First-principles data

Q: What does PBEsol, on the structure from r2SCAN give for Mg<sub>3</sub>MnTe<sub>4</sub> (space group I-42m)?
A: The PBEsol high-frequency dielectric constant is 6.25.